Calculated properties

At the r²SCAN shifted to the HSE06 gap level, IrAgNaF6 in P-31c, no. 163 shows a theoretical optical absorption onset relative to E_g of 0.09 eV, a direct absorption edge (α = 10 μm⁻¹) of 1.89 eV, a 589 nm absorption coefficient due to k-conserving transitions of 12 per μm and a maximum theoretical PV efficiency for a 0.5-micrometer-thick absorber (direct absorption only) of 22.5 %.

According to r²SCAN, SnTiPb2O6 in R3, no. 146 has a mean atomic volume of 13.0 Å³/atom.

At the r²SCAN+U level, AlIn2FeO6 in R3, no. 146 (remark: without LO-TO splitting) shows a highest optical phonon frequency at Γ of 670 cm^-1.

At the r²SCAN level, amorphous Si0.76Sr0.15Ti0.09O1.66N0.13 (remark: a learned potential made the glass) shows a form. energy of -2.847 eV atom⁻¹.

At the HSE06 level, a carbon substitutional on silicon paired with an oxygen vacancy defect in α-quartz SiO2 in P3221, no. 154 (remark: C_Si–v_O(+2) may not be converged) shows a net spin moment at charge +2 of 0 μB.

According to r²SCAN, Ga2Ni4Y2Ba in C2/m, no. 12 has a ⟨q_Bader⟩(Ba) of 1.07 e, a ⟨q_Bader⟩(Y) of 1.56 e, a ⟨q_Bader⟩(Ni) of -0.82 e and a ⟨q_Bader⟩(Ga) of -0.46 e.

According to r²SCAN+rVV10, Ag3SbCl8 in C222 has a formation energy relative to the convex hull of 64 meV atom⁻¹, a cohesive energy (E_coh) of 2.65 eV atom⁻¹, a mass per unit volume of 3.84 g/cm^3 and a ΔH_f (incl. SOC) of -0.746 eV atom⁻¹.

At the r²SCAN+rVV10 level, Rb2GeSe3 in C2/m, no. 12 shows a formation energy relative to the convex hull of 0.0 meV atom⁻¹, a cohesive energy (E_coh) of 3.33 eV atom⁻¹ and a mass per unit volume of 3.96 g/cm^3.

At the PBEsol level, Zn4Cu3 in I4/mmm (-1.5% uniaxial strain along [110]) shows a mean atomic volume of 12.5 Å³/atom.

At the r²SCAN level, PdRhAs in P4/nmm, no. 129 shows a mass per unit volume of 10.12 g/cm^3, an E_compound − E_competing phases of -31 meV atom⁻¹, a cohesive energy (E_coh) of 4.62 eV atom⁻¹ and a density of states at the Fermi level of 0.14 per eV per atom.

At the PBEsol+U level, the (010) facet of double perovskite NiMnSc2O6 (8.0 Å film) (remark: not the ground state; doubtful: it includes the strain energy of another functional's geometry) shows a surface energy σ of 1.80 J m-2.

According to r²SCAN, K3ReO2C4N4 in P-1, no. 2 has a CBM effective mass of 12.00 m0.